K6Co2O7 (P21/c), (10-2) surface, ending in O over K, from the bulk band edges
functional: r2SCAN+U
surface electron affinity χ: 1.91 eV

BiRuSbO6 (P-31c), (10-12) surface, ending in 2 O over 2 O and RuSb, from the bulk band edges
functional: DFT (r2SCAN)
surface electron affinity χ: 5.05 eV